Within HSEsol, Mg3 Se2 Te2 (space group P2₁/c) is found to have a net moment of 0.00 μB/formula unit. Within r2SCAN+rVV10, Ba1 N2 Zr1 (space group P4/nmm) is found to have a net moment of 0.00 μB/formula unit.